Simulation summary

Ga5P2Sb3 (space group R3m)
functional: PBEsol
unit cell volume (hexagonal axes): 751.9 Å³
number of formula units Z: 3
volume per atom: 25.06 Å³

Sn3CaBaO8 (space group Cm)
functional: rigid-ion Morse (force field)
unit cell volume (Z = 2): 393.8 Å³

YO2H2Cl (space group P21/m)
functional: r2SCAN+rVV10
unit cell volume (12 atoms): 139.7 Å³
volume per atom: 11.64 Å³

Bi2O3 (space group R-3c)
functional: r²SCAN
unit cell volume (hexagonal axes): 484.8 Å³
number of atoms in the cell: 30

Sr3Sc2O7 (space group I4/mmm)
functional: optB86b-vdW
unit cell volume: 347.8 Å³
number of formula units Z: 2

Pd3PtTe2Se6 (space group P1)
functional: rev-vdW-DF2
unit cell volume (Z = 1): 256.1 Å³
volume per atom: 21.34 Å³

Ga2Mo3B4 (space group Pmmm)
functional: r²SCAN
unit cell volume: 105.4 Å³
number of formula units Z: 1
volume per atom: 11.71 Å³

HgS (space group C2)
functional: rVV10
unit cell volume (Z = 6): 300.8 Å³

CdZn3Mg2S2Se4 (space group P1)
functional: PBEsol
unit cell volume: 280.0 Å³
number of formula units Z: 1

ThCl2 (space group P63/mmc)
functional: r2SCAN+rVV10
unit cell volume: 163.9 Å³
number of atoms in the cell: 6
volume per atom: 27.32 Å³

AlIn2GaS2Se4 (space group P1)
functional: PBEsol
unit cell volume: 255.5 Å³
number of formula units Z: 1
volume per atom: 25.55 Å³

InAgScLa (space group F-43m)
functional: r²SCAN
unit cell volume (16 atoms): 412.3 Å³

monazite-type SrSeO4
functional: r²SCAN
unit cell volume (Z = 4): 349.7 Å³

Cu2ZnP2 (space group I4/mmm)
functional: MACE-MPA-0 (machine-learned potential)
unit cell volume: 152.2 Å³
number of formula units Z: 2

Mo2Hf (space group Fd-3m)
functional: r2SCAN+D3
unit cell volume: 425.0 Å³
number of atoms in the cell: 24

MoLaN3 (space group Pmc21)
functional: HSE06
unit cell volume (Z = 2): 137.0 Å³